Calculated properties

Calculations on CoPtSc4 in No. 15 with DFT (r2SCAN) yield an energy above the hull (EAH) of 62 meV/atom, a cohesion energy of 4.98 eV/atom, a DOS at E_F of 0.80 per eV per atom, a band-structure Sommerfeld coefficient γ_band of 11.40 mJ/(mol K²), a theoretical density of 6.02 g/cm3 and a heat of formation with spin-orbit effects included of -0.560 eV/atom. With r²SCAN+rVV10, we obtain for Pt2S3Se in No. 12 a C_V,m at 50 K of 26.4 J/(mol K), a C_V,m at 100 K of 69.0 J/(mol K), a C_V,m at 200 K of 117.6 J/(mol K), a C_V,m at 298 K of 133.2 J/(mol K), a C_V,m at 600 K of 145.2 J/(mol K) and a C_V,m at 1000 K of 148.2 J/(mol K). Calculations on CFe2 in No. 140 (at 8 GPa) with PBEsol+DMFT yield a Sommerfeld coefficient γ of 31.17 mJ/(mol K²). Calculations on CaNi2O4 in No. 13 with r²SCAN+U yield a vibrational entropy at 50 K of 4.2 J/(mol K), a vibrational entropy at 100 K of 21.0 J/(mol K), a vibrational entropy at 200 K of 70.0 J/(mol K), a vibrational entropy at 298 K of 116.2 J/(mol K), a vibrational entropy at 600 K of 220.5 J/(mol K) and a vibrational entropy at 1000 K of 305.9 J/(mol K). Calculations on IrSeSi in No. 14 with DFT (r2SCAN) yield a C_V,m at 50 K of 12.3 J/(mol K), a C_V,m at 100 K of 35.1 J/(mol K), a C_V,m at 200 K of 57.9 J/(mol K), a C_V,m at 298 K of 66.0 J/(mol K), a C_V,m at 600 K of 72.3 J/(mol K) and a C_V,m at 1000 K of 73.8 J/(mol K). With r²SCAN+rVV10, we obtain for NaZr3Te6 in P-3m1 an energy above the hull (EAH) of 2 meV/atom, a cohesion energy of 4.50 eV/atom, a DOS at E_F of 0.35 per eV per atom, a band-structure Sommerfeld coefficient γ_band of 8.2 mJ/(mol K²), a theoretical density of 5.96 g/cm3 and a heat of formation with spin-orbit effects included of -1.079 eV/atom. With DFT (r2SCAN), we obtain for O4TaTm in No. 13 a C_V,m at 50 K of 19.8 J/(mol K), a C_V,m at 100 K of 49.2 J/(mol K), a C_V,m at 200 K of 90.0 J/(mol K), a C_V,m at 298 K of 112.8 J/(mol K), a C_V,m at 600 K of 138.0 J/(mol K) and a C_V,m at 1000 K of 145.2 J/(mol K). With DFT (r2SCAN), we obtain for CaCu9Sn4 in No. 140 an energy above the hull (EAH) of 0.0 meV/atom, a cohesion energy of 3.70 eV/atom, a DOS at E_F of 0.19 per eV per atom, a band-structure Sommerfeld coefficient γ_band of 6.3 mJ/(mol K²), a theoretical density of 7.95 g/cm3 and a heat of formation with spin-orbit effects included of -0.119 eV/atom. Calculations on Ge2NiYZn in No. 119 with DFT (r2SCAN) yield an energy above the hull (EAH) of 22 meV/atom, a cohesion energy of 4.19 eV/atom, a DOS at E_F of 0.22 per eV per atom, a band-structure Sommerfeld coefficient γ_band of 2.60 mJ/(mol K²) and a theoretical density of 7.10 g/cm3. Calculations on CoPY in No. 109 with DFT (r2SCAN) yield an energy above the hull (EAH) of 163 meV/atom, a cohesion energy of 5.16 eV/atom, a DOS at E_F of 0.72 per eV per atom, a band-structure Sommerfeld coefficient γ_band of 5.10 mJ/(mol K²) and a theoretical density of 5.91 g/cm3. When BMn2 (phase not stated) is measured, the Sommerfeld coefficient is 13.761 mJ/(mol K²). With PBEsol+DMFT, we obtain for BMn2 in No. 140 a Sommerfeld coefficient γ of 7.275 mJ/(mol K²). With r²SCAN+rVV10, we obtain for amorphous Ge15S70Te15 (remark: a learned potential made the glass) a phonon contribution to the entropy at room temperature of 4.14 k_B per atom and an E_ZPE of 38.6 meV/atom. With PBEsol+DMFT, we obtain for Ge2NiY in No. 63 (+1% biaxial strain in the (010) plane) a Sommerfeld coefficient γ of 4.292 mJ/(mol K²). Calculations on SrCuSn3 in I4mm with DFT (r2SCAN) yield an energy above the hull (EAH) of 36 meV/atom, a cohesion energy of 3.43 eV/atom, a DOS at E_F of 0.26 per eV per atom, a band-structure Sommerfeld coefficient γ_band of 3.05 mJ/(mol K²), a theoretical density of 6.50 g/cm3 and a heat of formation with spin-orbit effects included of -0.337 eV/atom. Calculations on CoIn2Zr6 in No. 189 with PBEsol+DMFT yield a Sommerfeld coefficient γ of 34.407 mJ/(mol K²). Calculations on CoP3Si3 in No. 4 with DFT (r2SCAN) yield a vibrational entropy at 50 K of 2.8 J/(mol K), a vibrational entropy at 100 K of 21.0 J/(mol K), a vibrational entropy at 200 K of 76.3 J/(mol K), a vibrational entropy at 298 K of 126.7 J/(mol K), a vibrational entropy at 600 K of 235.2 J/(mol K) and a vibrational entropy at 1000 K of 321.3 J/(mol K).